r²SCAN+U gives ZnMoF5 (C2/c) a volume of the conventional unit cell (Z = 4) of 383.3 Å³ and a volume per atom of 13.69 Å³.